Calculations on La2CuSe4O12 (No. 14) with r2SCAN and HSE06 yield an ε_inf of 3.27, an ε_ionic of 5.91, an optical index n of 1.81, a n_max − n_min of 0.098, a below-bandgap Fresnel reflectance of 0.083 and an electronic part of the polarisability (αel) of 30.8 Å³ per formula unit.
With HSE, we obtain for Li on the Zn site (Li_Zn) in ZnK4As2 (No. 166) (remark: further charges may be stable) an ε(0/-1) − Ev of 0.68 eV and an Ec − ε(0/-1) of 0.75 eV.
With r²SCAN, we obtain for UY2As3 (No. 139) an EFG tensor eigenvalue Vzz for Y of 0.42 ×10²¹ V/m² and a ηQ(Y) of 0.50.
Calculations on Ti2Nb2Mo3 (C2/m) with r²SCAN yield a shear modulus of 58.0 GPa, an elastic modulus of 158 GPa, a Poisson's ratio σ of 0.36, a calculated density of 8.21 g/cc, a bulk modulus of 189 GPa and a Ranganathan–Ostoja-Starzewski anisotropy index of 0.89.
With r2SCAN+rVV10, we obtain for K2PbZn2Se4 (C2/m) an EFG tensor eigenvalue Vzz for Zn of -3.84 ×10²¹ V/m², a ηQ(Zn) of 0.41, a Zn quadrupolar coupling magnitude of 11.3 MHz and a frequency of the uppermost Zn NQR line of 3.30 MHz.
With GGA-PBEsol, we obtain for TaMoAs2 (Imm2) (+1% biaxial strain in the (100) plane) a V/N of 16.6 Å3/atom.
Calculations on SnMgGe2Cl8 (No. 2) with r2SCAN+rVV10 yield an effective hole mass for density of states calculations of 1.8 m_0, a valence band effective density of states Nv at 300 K of 5.8e+19 cm⁻³ and a splitting of the top two valence bands of 0.61 eV.
Calculations on Nb3Ir on Si(001) with r2SCAN with HSE06 band edges (remark: this method failed its lab check) yield a barrier height ΦBn of 0.53 eV and a barrier height ΦBp of 0.59 eV.
Calculations on the (110) face of Mg3Rb4H10 (No. 64) (top layer H, then Mg, from the bulk band edges) with r²SCAN yield a surface electron affinity (EA) of 0.57 eV.
With PBEsol-1/2 on Br 4p and Cl 3p, we obtain for PaAlBr6Cl2 (No. 6) (shells: Br 4p Cl 3p) a difference between the direct and fundamental band gaps (PBEsol-1/2 on Br 4p and Cl 3p) of 0.01 eV.
With r2SCAN+rVV10 shifted to the HSE06 gap, we obtain for C14H12AgN3O5 (No. 2) a refractive index in the long-wavelength limit of 1.86, an ε_inf of 3.46, an index of refraction n for 589 nm light of 1.94, a long-wavelength Δn of 0.451, a birefringence value (Δn) at λ = 589 nm of 0.543 and an Abbe's number of 14.
With r²SCAN, we obtain for V4RhS8 (No. 2) a log-log slope of magnetic moment versus volume of 0.81 and a bulk modulus of 72.3 GPa.
Calculations on the 121Sb Mössbauer spectrum of Ca2Sb2O5 (Pnma) with r²SCAN yield a mean isomer shift δ with respect to InSb of -1.26 mm/s.
Calculations on Ga5AgS8 (No. 111) with r²SCAN yield a calculated density of 3.88 g/cc, an energy relative to competing phases of 6 meV atom⁻¹ and an atomization energy per atom of 3.66 eV/atom.
Calculations on IrMnSrAs2 (No. 119) with r²SCAN yield a ρ × λ (worst axis) of 39.5 ×10⁻¹⁶ Ω m².
Calculations on SnMnF6 (No. 148) with r2SCAN+U shifted to the HSE06 gap yield a refractive index in the long-wavelength limit of 1.47, an ε_inf of 2.15, an index of refraction n for 589 nm light of 1.48, a long-wavelength Δn of 0.007, a birefringence value (Δn) at λ = 589 nm of 0.007 and an Abbe's number of 52.
Calculations on Ru2CaSrSi2 (No. 99) with r²SCAN yield an absorptive part of the interband relative permittivity at 0.5 eV of 1.2, an absorptive part of the interband relative permittivity at 0.75 eV of 24, an absorptive part of the interband relative permittivity at 1 eV of 43, an absorptive part of the interband relative permittivity at 1.25 eV of 24, an absorptive part of the interband relative permittivity at 1.5 eV of 17 and an absorptive part of the interband relative permittivity at 2 eV of 11.
With PET-OMAD-S (machine-learned potential), we obtain for Ag4PdSr (No. 187) ((10-10) biaxial strain, ε = -2%) (remark: without LO-TO splitting) an ω_max(Γ) of 223 cm⁻¹.
Calculations on Y2Fe2Al (Immm) with r²SCAN yield an Y 4d electron count per atom (filled states) of 2.2, an occupied Y 4d band center relative to the Fermi level of -1.86 eV, a Fe 3d electron count per atom (filled states) of 6.8, an occupied Fe 3d band center relative to the Fermi level of -2.31 eV, an Al 3p electron count per atom (filled states) of 2.5 and an occupied Al 3p band center relative to the Fermi level of -2.46 eV.
With r²SCAN, we obtain for CaY2Ag2 (P4/mbm) a Ca 3d partial density of states at the Fermi level per eV per Ca atom of 0.56, an Y 4d partial density of states at the Fermi level per eV per Y atom of 1.66 and an Ag 4d partial density of states at the Fermi level per eV per Ag atom of 0.044.
Calculations on NbGaS2 (No. 187) with r²SCAN yield an ωp of 2.11 eV, a root-mean-square Fermi velocity of 5.41 ×10⁵ m/s and a product of resistivity and mean free path of 60.1 ×10⁻¹⁶ Ω m².
With r2SCAN+rVV10, we obtain for Ag3CeTe3 (No. 148) an on-site magnetic moment m_Ce of 1.05 Bohr magnetons.
With r²SCAN, we obtain for ordered V2W2.5Mo0.5 (No. 12) a N(EF) including spin-orbit coupling of 0.64 per eV per atom.
With r2SCAN+D4, we obtain for CuTe2 (No. 164) a calculated density of 7.58 g/cc, an energy relative to competing phases of 46 meV atom⁻¹ and a DOS(EF) of 0.50 per eV per atom.